Simulation summary

Within GGA-PBE, TiCoSi [P-62m] (-0.5% biaxial strain in the (0001) plane) is found to have a frequency of the lowest Γ-point optical mode (negative values denote imaginary frequencies) of 97.02 cm^-1.